DFT results

r2SCAN run on Zr2Nb3W (R-3m) finished: stiffness coefficient c11 = 204 GPa, stiffness coefficient c12 = 125 GPa, stiffness coefficient c13 = 142 GPa, stiffness coefficient c33 = 225 GPa, stiffness coefficient c44 = 43.0 GPa, stiffness coefficient c14 = 5.8 GPa
r2SCAN run on Rh5InAl4 (P4/mmm) finished: K0 = 201 GPa
r²SCAN and r²SCAN+rVV10 run on BS (P-3m1) finished: wavenumber of the highest-lying longitudinal polar phonon = 707 cm-1
Boltzmann equation in r²SCAN run on AcOF (F-43m), temperature: 300 finished: r²SCAN-calculated mean κph at 300 K = 12.2 W/(m K), r2SCAN BTE phonon thermal conductivity κph in the direction of poorest heat conduction at 300 K = 12.19 W/(m K), κL,max/κL,min at 300 K (r2SCAN, BTE) = 1.00, average relative linewidth ⟨Γ/ω⟩ at 300 K from the r2SCAN phonon Boltzmann equation = 1.87 %, proportion of κL due to wave-like phonon tunnelling at 300 K (Boltzmann equation, r2SCAN) = 1.20 %
r2SCAN run on Mg3Hf3NiPd5 (Cmm2), at 16 GPa finished: lowest zone-center optical phonon frequency (negative if imaginary) = 82.34 cm-1
CHGNet 0.3.0 (machine-learned potential) run on MnAuF6 (R-3) finished: V/N = 14.2 Å3/atom
r²SCAN+rVV10 run on amorphous Al56Zr26Hf18 oxide (remark: a learned potential made the glass; this method failed its lab check; its conductivities tend to be low) finished: thermal conductivity at 300 K from Allen-Feldman theory = 1.03 W/(m K), α(300 K) = 0.412 mm²/s
PBEsol run on CoPt8 (I4/mmm) finished: a-axis resistivity at 300 K = 10 μΩ-cm, ρ (I ∥ c) at 300 K = 9.4 μΩ-cm
r2SCAN run on B2 MnNi (Pm-3m) finished: maximum atomic magnetic moment μ_max = 3.78 μB, magnetisation μ0M = 2.24 T, abs(P(EF)) = 40 %
r²SCAN+rVV10 run on I-42m Ag2ZnSnS4(001) on F-43m AlP(100) finished: ideal work of separation = 1.71 J/m^2, closest atomic contact across the interface = 2.39 angstrom, interfacial dipole shift = -1.31 eV
r2SCAN run on CaMgPtGa (Cmc2_1) finished: K0 = 60 GPa
r²SCAN+U shifted to the HSE06 gap run on brownmillerite Sr2Fe2O5 (Ima2) finished: index of refraction along a at a wavelength of 589 nm = 2.15, RI at 589 nm (along b) = 2.10, refractive index along the c axis at 589 nm = 2.10
r²SCAN with HSE06's shift run on a-In2O3-ZnO (molar ratio 33.3:66.7) (remark: a learned potential made the glass) finished: index of refraction at 633 nm = 2.156
r2SCAN run on ZrIr (Cmcm) finished: Im ε_inter at ħω = 3 eV = 17, Im ε_inter at ħω = 5 eV = 15
r2SCAN run on AgZn2I5 (P1), pressurized to 3 GPa finished: theoretical density = 5.700 g/cm³, mean NN distance = 2.590 angstrom, distance from iodine to the closest atom in its first coordination shell = 2.527 angstrom, maximum first-shell I–neighbour separation r_max = 3.478 angstrom, volume strain εV = -17.18 %
r²SCAN+U run on In2VO5 (Cmcm) finished: O 2p orbital occupancy per atom = 4.9, occupied O 2p band center relative to the valence band maximum = -3.36 eV
r²SCAN+rVV10 run on Rb2PbO2 (P-1) finished: stiffness coefficient c44 = 10.6 GPa, stiffness coefficient c55 = 15.0 GPa, stiffness coefficient c66 = 12.3 GPa, stiffness coefficient c14 = -0.1 GPa, stiffness coefficient c15 = 1.5 GPa, stiffness coefficient c16 = -1.7 GPa
r²SCAN+rVV10 run on Ba2CuAuN (P4/mmm) finished: reflectivity for light of wavelength 450 nm = 18 %, reflectivity for light of wavelength 550 nm = 26 %, reflectivity for light of wavelength 633 nm = 36 %, reflectivity for light of wavelength 650 nm = 37 %
G0W0@PBEsol run on C1b MnCoSb finished: PBEsol+G0W0 quasiparticle lifetime of electrons 2 eV above the Fermi level = 4.2 fs, electron inelastic mean free path at 2 eV (G0W0 on top of PBEsol) = 1.7 nm, electron inelastic mean free path at 5 eV (G0W0 on top of PBEsol) = 1.3 nm, τh at 2 eV (G₀W₀, PBEsol starting point) = 2.5 fs, hole IMFP at 2 eV from PBEsol-based G0W0 = 0.4 nm, PBEsol-based G₀W₀ electron inelastic mean free path ratio (majority over minority spin) at 2 eV = 2.8
r²SCAN+rVV10 run on MnCu8 (I4/mmm) (remark: not the ground state) finished: total magnetic moment per atom = 0.48 μ_B/atom
r2SCAN run on Ta2Nb6V (P-1) finished: plasma energy = 4.61 eV, RMS Fermi velocity = 3.38 ×10⁵ m/s, resistivity–mean free path product (ρλ) = 8.55 ×10⁻¹⁶ Ω m², lowest free-carrier plasma energy = 4.42 eV, ħω_p (max) = 4.72 eV, product of bulk resistivity and mean free path (ρ0λ) along the optimal axis = 8.08 ×10⁻¹⁶ Ω m²
r2SCAN run on Zr3Au2Zn9 (Immm) finished: formation energy = -0.33 eV/atom
r2SCAN run on U2RhGe2 (C2/m) finished: modulus of elasticity in shear = 41 GPa, elastic modulus (E) = 108 GPa
r2SCAN run on Hf4PtGe (P4/mcc) finished: magnitude of CQ(Ge) = 62.2 MHz, highest zero-field quadrupole resonance frequency of the Ge nuclei = 10.4 MHz
HSE06 run on CsTaB2O6 (Pmn2_1), Be at the B position (Be_B) (remark: further charges may be stable) finished: E(0/-) - E_VBM = 1.10 eV, E_CBM - E(0/-) = 3.83 eV
r²SCAN+rVV10 run on C11H12N4O (P-1) finished: closest H–N contact distance = 1.02 angstrom, closest C–H contact distance = 1.08 angstrom, closest C–O contact distance = 1.24 angstrom, closest C–N contact distance = 1.33 angstrom, shortest N–N distance = 1.34 angstrom
r²SCAN+SOC run on TiRh5Ga4 (P4/mmm) finished: electronic DOS in a window of about ±0.2 eV centered on the Fermi energy = 0.388 states/eV per atom
r²SCAN with HSE06 band edges run on ScPd on SiGe(110) (remark: this method failed its lab check) finished: n-type barrier height = 0.57 eV, p-type barrier height = 0.47 eV
HSE06+D3 run on TiMoO4F2 (Pm) finished: bulk modulus K at the HSE06 level = 52 GPa, shear modulus calculated with the HSE06 hybrid functional = 45 GPa, Young's modulus calculated with HSE06 = 105 GPa
r2SCAN run on RhAg8 (I4/mmm) finished: electronic DOS in a window of about ±0.4 eV centered on the Fermi energy = 0.432 states/eV per atom
r2SCAN run on Dy2AlGe2 (P4/mbm) finished: Im ε_inter at ħω = 3 eV = 23, Im ε_inter at ħω = 5 eV = 8.3
PBEsol run on Ca3Ir2B (C2/c), neutral B vacancy (V_B), 24-atom host supercell, chemical potentials taken from the elemental phases finished: E_form = 1.30 eV